Ba2MnZnO2SeS (space group P3m1) / r2SCAN / unit cell volume 363.5 Å³ / number of formula units Z 2
RbNa6SbO6 (space group R-3m, No. 166) / r2SCAN / volume of the unit cell (hexagonal axes) 584.2 Å³ / number of atoms in the cell 42 / volume per atom 13.91 Å³
La3Sb (space group Pm-3m, No. 221) / r2SCAN / unit-cell volume (Z = 1) 125.4 Å³
Fe3Ge (space group Fm-3m, No. 225) / LDA / unit cell volume (16 atoms) 173.9 Å³
In3Al3N2As4 (space group P3m1) / PBEsol / unit cell volume (12 atoms) 250.2 Å³
Ba2InGaO5 (space group Imma, No. 74) / r2SCAN / unit-cell volume 565.9 Å³ / number of atoms in the cell 36
CaAg6Si2 (space group P4/mmm) / r2SCAN / conventional cell volume (9 atoms) 165.0 Å³
HfN (space group P63/mmc, No. 194) / PBEsol / conventional cell volume 45.33 Å³ / number of atoms in the cell 4
SrCu2In2 (space group I4/mmm, No. 139) / HSEsol / unit-cell volume 217.1 Å³ / number of atoms in the cell 10
Cd2SeSO8 (space group Pm, No. 6) / LDA / unit cell volume 149.3 Å³ / number of atoms in the cell 12
Hf2Si (space group P-62m, No. 189) / r2SCAN / volume of the conventional unit cell 169.8 Å³ / number of atoms in the cell 9
AgCu4F7 (space group Imm2, No. 44) / r2SCAN+U / cell volume V 297.1 Å³ / number of formula units Z 2
Cu2FeI4 (space group I-42m, No. 121) / MACE-MPA-0 (machine-learned potential) / unit cell volume (14 atoms) 459.3 Å³ / volume per atom 32.81 Å³
AgInBi (space group Imm2, No. 44) / PET-OMat-S (machine-learned potential) / cell volume 153.8 Å³ / number of atoms in the cell 6 / volume per atom 25.64 Å³
CaScZn4 (space group Pmmm) / PBEsol / volume of the unit cell (6 atoms) 109.6 Å³ / volume per atom 18.26 Å³
Ta4MoReN4 (space group Cmmm) / r2SCAN / unit cell volume (20 atoms) 231.8 Å³
TiTaGe2Si2 (space group F222, No. 22) / r2SCAN / unit cell volume (Z = 4) 361.8 Å³ / volume per atom 15.08 Å³
Sc2MoO6 (space group I-42m, No. 121) / PBEsol / unit cell volume (18 atoms) 216.3 Å³
In3SbTe2 (space group I4/mmm, No. 139) / MACE-MPA-0 (machine-learned potential) / cell volume V 359.9 Å³ / number of atoms in the cell 12
WCr4Ru (space group F-43m, No. 216) / r2SCAN / volume of the unit cell (24 atoms) 300.2 Å³
Y4TiN5 (space group I4) / r2SCANh / unit cell volume 272.0 Å³ / number of formula units Z 2 / volume per atom 13.60 Å³
Pd5As (space group C2/m, No. 12) / r2SCAN / unit cell volume (Z = 4) 362.6 Å³
Pt2AlSi (space group P21/m, No. 11) / MACE-MPA-0 (machine-learned potential) / cell volume (Z = 2) 124.5 Å³
Na2YKI5Br (space group P1, No. 1) / PET-OMat-S (machine-learned potential) / unit cell volume 430.1 Å³ / number of formula units Z 1 / volume per atom 43.01 Å³
BaMn2P2 (space group I4/mmm, No. 139) / r2SCAN+rVV10 / volume of the unit cell (10 atoms) 209.1 Å³
MgZnH4Se2O10 (space group P-1, No. 2) / MACE-MPA-0 (machine-learned potential) / unit-cell volume 204.3 Å³ / number of formula units Z 1
Au6Zn6Ga (space group P6/mmm) / r2SCAN / conventional cell volume (13 atoms) 212.6 Å³ / volume per atom 16.35 Å³
BaMoS4 (space group I41/a, No. 88) / HSE06 / volume of the conventional unit cell 687.0 Å³ / number of atoms in the cell 24 / volume per atom 28.63 Å³
Ba5Al2Ge7 (space group C2/m) / r2SCAN / unit cell volume 1632 Å³ / number of atoms in the cell 56 / volume per atom 29.15 Å³
YIrGa2 (space group P63/mmc) / r2SCAN / cell volume 150.3 Å³ / number of formula units Z 2
TiTaZrAl5 (space group P4/mmm, No. 123) / r2SCAN-L / volume of the unit cell 133.1 Å³ / number of formula units Z 1
MgP4 (space group P21/c, No. 14) / r2SCANh / volume of the unit cell (Z = 2) 196.5 Å³